Simulation summary

## Ca2PaS4 [Pbam]
r2SCAN results
sizes of spin moments (with spin-orbit coupling, Pa): 0.84 μB

## Pd3SnO8 [Pmn2_1]
phonons at Γ and the response to a field (r²SCAN) results
static permittivity, as AMSET was given it: 18.5
polar phonon's effective energy: 57 meV

## cubic ScPd3(111) on top of rhombohedral AlF3(0001), lattice match 2
r²SCAN+rVV10 with HSE06 band edges results
remark: this method failed a lab check: a barrier's change between two metals on one substrate
electron barrier: 3.75 eV
hole barrier: 7.00 eV

## cubic NiAl(111) on top of trigonal SrSb2O6(10-11)
r²SCAN+rVV10 with HSE06 band edges results
remark: this method failed a lab check: a barrier's change between two metals on one substrate
electron barrier: 1.08 eV
hole barrier: 3.77 eV

## TiSi2 on Si(001), with segregated Ge
r²SCAN with HSE06 band edges results
remark: this method failed its lab check
electron barrier: 0.44 eV
hole barrier: 0.68 eV

## Zr5Pb3Sn [P63/mcm]
r2SCAN results
permittivity at 633 nm (ε1): 2.9
permittivity at 633 nm (ε2): 20

## C16H11Cl2NOS [P-1]
r²SCAN+rVV10 results
quadrupole coupling size (N): 3.33 MHz
highest NQR line (N): 2.94 MHz
field gradient Vzz (S): -23.9 ×10²¹ V/m²
field gradient's asymmetry (S): 0.75
quadrupole coupling size (S): 40.2 MHz
highest NQR line (S): 21.9 MHz

## rock-salt KBr
rev-vdW-DF2 results
elastic constant C33: 40.7 GPa
elastic constant C44: 5.0 GPa
elastic constant C66: 5.0 GPa
experiment: C44 5.2 GPa (single crystal)